Computed values

SrEuGeSe4 in Ama2 / r2SCAN+rVV10 shifted to the HSE06 gap / static refractive index n(0): 2.37 / electronic part of the relative permittivity (εel): 5.63 / real refractive index (589 nm): 2.58 / Δn(λ → ∞): 0.104 / birefringence Δn at 589 nm: 0.121 / E_onset (direct absorption, α = 1/μm): 1.92 eV
amorphous AlN (atomic ratio Al:N = 50:50), Y substituting for Al / hybrid DFT (HSE06) (remark: this method missed its lab check in oxides; a learned potential made the glass; only 2 of 6 sites gave a value) / standard deviation over sites of the vertical charge transition level above the VBM, charge +1 to 0: 0.05 eV / standard deviation over sites of the vertical charge transition level above the VBM, charge 0 to +1: 0.17 eV
MoNbSi in P6̄2m, no. 189 / DFT (r2SCAN) / V/N: 15.4 Å³ per atom
KSrNpO4 in I4mm / DFT (r2SCAN) / net spin moment: 0.29 μB per atom
AlAgTeS in Cc, no. 9, 300 K / r2SCAN+rVV10 / cubic anharmonicity of the forces at classical thermal amplitudes as a percentage of the harmonic term: 21 / percent 4-phonon contribution to τ⁻¹ of heat-carrying phonons: 22 / coherences' conductivity κC as a percentage of total lattice thermal conductivity: 8
Nb3Te in Pm-3n, at 300 K / DFT (r2SCAN) / median mean free path Λ of thermal energy carriers: 35 nm / v_median of heat-carrying phonons: 2.2 km/s / median lifetime of the phonons responsible for heat conduction: 17 ps
(121)-oriented In₉Cd₂Na₃ surface in Immm, no. 71 / r2SCAN+rVV10 (remark: perhaps lowered by a distortion) / γ_surf: 0.66 J/m^2
Ga (111) (Cmce)/B₆As (011̄2) (R3̄m) / r2SCAN+rVV10 with HSE06 band edges (remark: this method failed a lab check: a barrier's change between two metals on one substrate) / n-type SBH: 1.72 eV / p-type SBH: 1.67 eV
BaCo2In3 in Cmcm / DFT (r2SCAN) / average QTAIM charge of Ba: 1.16 e / average QTAIM charge of Co: -0.22 e / average QTAIM charge of In: -0.24 e
Sn₂ZrSe₆ in R3̄, no. 148 / DFT (LDA) (remark: without LO-TO splitting) / maximum zone-center phonon frequency (no LO-TO splitting): 240 cm-1
ilmenite-type MgGeO₃, temperature: 300 / DFT (r2SCAN) / r2SCAN BTE lattice thermal conductivity along c at room temperature: 14.68 W/(m·K)
In₂Mg₂Se₅ in P3̄m1, no. 164 / DFT (LDA) / calculated minimum direct band gap: 0.443 eV